{"formula": "Cr₃Mn₂N", "sg": "P4₁", "xc": "r2SCAN", "field gradient Vzz (N) [×10²¹ V/m²]": 0.40, "field gradient's asymmetry (N)": 0.31, "quadrupole coupling size (N) [MHz]": 0.200, "highest NQR line (N) [MHz]": 0.165}